Simulation summary

YGaSnSi in P4/mmm / DFT-HSE06 / unit cell volume (Z = 2) 168.4 Å³
Mg2OS in Pmmn / DFT-r2SCAN / unit cell volume (Z = 2) 110.2 Å³